Computed values

Within a learned potential, on a structure that it relaxed and DFT didn't, ThCr2Si2-type LaCo2Si2 in #139 (partner: Cu(111), face: (0 0 1)) is found to have a work of adhesion to Cu(111) by a learned potential, on a structure that it relaxed and DFT didn't of 2.87 J/m² and a wetting ratio with Cu(111) by a learned potential, on a structure that it relaxed and DFT didn't of 0.81.